First-principles data

Within r2SCAN+rVV10, K2Ba2O3 (space group C2/m, #12) is found to have an energy above the convex hull of 50 meV atom⁻¹, a cohesive energy of 4.21 eV per atom and a crystallographic density Dx of 3.99 g/cm³. Within HSE06, Y on Hf's site in amorphous HfO2 (mean over sites) (remark: this method failed its lab check; a learned potential made the glass) is found to have a trap level Et − Ev (0/-1) of 0.92 eV and a trap depth Ec − Et (0/-1) of 4.70 eV. Within HSE06, Zn5SeS4 (space group I-4m2) is found to have a computed Eg (direct) of 3.09 eV and a computed fundamental gap including spin–orbit effects of 3.01 eV. Within r²SCAN, Ir4Cu2B3 (space group Amm2, #38) is found to have an average Ir Bader charge of -0.30 e, an average Cu Bader charge of 0.18 e and an average B Bader charge of 0.28 e. Within r2SCAN+rVV10, InPuBr5 (space group P-1) is found to have a mean atomic volume of 33.6 A^3/atom. Within r²SCAN, Ba2Si5N8 (space group Pmn21) (remark: signs depend on the cell's orientation) is found to have an ionic Pockels coefficient r23 of 0.40 pm/V, an ionic Pockels coefficient r13 of 0.05 pm/V, an ionic Pockels coefficient r33 of -0.51 pm/V, an ionic Pockels coefficient r42 of 0.01 pm/V and an ionic Pockels coefficient r51 of -0.23 pm/V. Sr(BH4)2 (space group Pbcn, #60) was studied in r²SCAN, where its absolute value of the nuclear quadrupole coupling constant of boron equals 0.206 MHz and its B NQR frequency ν_NQR (highest line) equals 0.112 MHz. glassy GaMgOx (Ga:Mg = 71:29) was studied in r2SCAN with HSE06's shift (remark: a learned potential made the glass), where its n at 633 nm equals 1.822. Within r2SCAN+rVV10 with HSE06 band edges, Se on P's site in AgIn2PSe2 (space group I-4m2) is found to have a trap level Et − Ev (+1/0) of 0.85 eV and a trap depth Ec − Et (+1/0) of 0.01 eV. Vanadium incorporated on the zinc sublattice in ordered Cd0.5Zn0.5Te (space group P-4m2, #115) (in the growth limit that most favours this defect) was studied in r2SCAN+rVV10 with HSE06 band edges, where its defect formation energy at mid-gap equals 1.03 eV. ordered GaSb0.75As0.25 (space group I-42m, #121) (600 K) was studied in r2SCAN+rVV10, where its lattice thermal conductivity κL in the a direction equals 10 W m⁻¹ K⁻¹, its lattice thermal conductivity along the b axis equals 10 W m⁻¹ K⁻¹ and its lattice part of the thermal conductivity along c equals 8.8 W m⁻¹ K⁻¹. Sm3CuGeS7 (space group P63) was studied in r²SCAN, where its average volume of samarium atoms by Bader partitioning equals 17.6 Å3, its average volume of copper atoms by Bader partitioning equals 13.0 Å3, its average volume of germanium atoms by Bader partitioning equals 11.8 Å3 and its average volume of sulfur atoms by Bader partitioning equals 25.4 Å3.